| Formula | Symmetry | Theory | Remark | Net magnetic moment [μB per formula unit] |
|---|---|---|---|---|
| Rb2VF4 | I4/mmm | r²SCAN+U | - | 0.00 |
| RbInPb | P4/nmm | DFT (r2SCAN) | - | 0.00 |
| MnHgTe2 | R3m | DFT (PBEsol) | not the ground state; doubtful: the smearing may have much effect on the result | 4.98 |
| Zr5BN4 | Cmcm | DFT (r2SCAN) | - | 0.00 |